Simulation summary

When FePd2Se2 (Ibam, No. 72) is calculated with r2SCAN meta-GGA, the net spin moment is 0.0 Bohr magnetons per atom.
We ran r2SCAN meta-GGA on RbNbWO6 (P212121, No. 19) and found that its ρ is 4.41 g/cm^3, its E_hull (compound itself excluded from the hull) is 149 meV per atom and its cohesive energy (E_coh) is 6.03 eV per atom.
When Ca2Co2GeC (Immm, No. 71) is calculated with r2SCAN meta-GGA, the ρ is 4.51 g/cm^3, the E_hull (compound itself excluded from the hull) is 72 meV per atom, the cohesive energy (E_coh) is 4.48 eV per atom and the density of states at the Fermi level is 0.23 per eV per atom.
When CsCaI2Cl (P4/mmm, No. 123) is calculated with r²SCAN+rVV10, the cell volume per atom is 41 Å³ per atom.